{"formula": "AcHHgMg", "sg": "P4/nmm, tetragonal", "xc": "DFT-r2SCAN", "Ac 6d PDOS at E_F (states/eV/Ac atom)": 0.92, "Ac 5f PDOS at E_F (states/eV/Ac atom)": 0.18, "Hg 5d PDOS at E_F (states/eV/Hg atom)": 0.015, "H 1s PDOS at E_F (states/eV/H atom)": 0.036}